Computed values

[r2SCAN meta-GGA] CdIn₄P₄S (R3m, no. 160): enthalpy of formation = -0.4 eV atom⁻¹